First-principles data

compound & space group & method & result \\
\hline
LaMg2 & P63/mmc & DFT (PBEsol) & volume of the unit cell 327.5 Å³; number of atoms in the cell 12; volume per atom 27.29 Å³ \\
orthorhombic RuIr$_3$O$_8$ & Immm, #71 & r2SCAN meta-GGA & volume of the unit cell (24 atoms) 256.2 Å³ \\
orthorhombic SrCaTi$_2$O$_6$ & Cmcm, #63 & rigid-ion Morse (force field) & volume of the unit cell 467.6 Å³; number of atoms in the cell 40 \\
hexagonal BaHgBi & P6$_3$/mmc, #194 & MACE-MPA-0 (machine-learned potential) & volume of the unit cell 222.6 Å³; number of atoms in the cell 6 \\
cubic TaCoSi & F-43m, #216 & r2SCAN meta-GGA & volume of the unit cell (Z = 4) 174.8 Å³ \\
HfZr6In & P-6m2 & DFT (PBEsol) & volume of the unit cell (8 atoms) 175.9 Å³; volume per atom 21.98 Å³ \\
monoclinic In$_3$GaS$_4$ & Cm, #8 & DFT-LDA & volume of the unit cell 382.5 Å³; number of formula units Z 2 \\
rhombohedral CuInSn & R-3m, #166 & WC & volume of the unit cell (hexagonal axes, 18 atoms) 387.3 Å³; volume per atom 21.51 Å³ \\
cubic Li$_3$HgN & Pm-3m, #221 & r2SCAN meta-GGA & volume of the unit cell 66.10 Å³; number of atoms in the cell 5; volume per atom 13.22 Å³ \\
orthorhombic Pb$_2$ZrTiO$_6$ & Pmm2, #25 & DFT (PBE) & volume of the unit cell (10 atoms) 144.6 Å³ \\
rhombohedral Ti$_4$BiSb$_3$ & R3, #146 & HSE06 hybrid DFT & volume of the unit cell (hexagonal axes) 472.9 Å³; number of formula units Z 3; volume per atom 19.71 Å³ \\
tetragonal TaNi$_2$Si$_2$ & I4/mmm, #139 & HSE12s & volume of the unit cell 124.9 Å³; number of formula units Z 2 \\
orthorhombic Mo$_3$Rh$_4$Co & Cmm2, #35 & MACE-MPA-0 (machine-learned potential) & volume of the unit cell 230.2 Å³; number of atoms in the cell 16; volume per atom 14.39 Å³ \\
hexagonal SnTe & P6$_3$/mmc, #194 & DFT (PBEsol) & volume of the unit cell 126.0 Å³; number of formula units Z 2 \\
monoclinic Ba$_8$NiAg$_2$ & C2/m, #12 & r²SCAN+rVV10 & volume of the unit cell (Z = 2) 1086 Å³ \\
Li7NBr4 & Immm & r²SCAN+rVV10 & volume of the unit cell 439.4 Å³; number of formula units Z 2; volume per atom 18.31 Å³ \\